Calculated properties

L12 LuAl3 (Pm-3m) by DFT (r2SCAN) -> volume of the conventional unit cell (Z = 1) 71.96 Å³, volume per atom 17.99 Å³
tetragonal Cu2 Pd1 Se4 Si1 (I$\bar{4}$2m, No. 121) by DFT (r2SCAN) -> cell volume 337.1 Å³, number of formula units Z 2